{"formula": "Ba₂Cl₂PTl", "sg": "P-6m2, No. 187", "xc": "r2SCAN", "cell volume V (6 atoms) [Å³]": 209.1}
{"formula": "MnO₆Pb₂Ti", "sg": "P4/mmm, No. 123", "xc": "MACE-MPA-0 (machine-learned potential)", "cell volume (10 atoms) [Å³]": 123.4}